1. chalcopyrite MgSiAs$_{2}$ [I$\bar{4}$2d, #122]: derived from HSE06, and from the study of doping limits (r²SCAN, against HSE06's band edges) span between the two doping limits 1.71 eV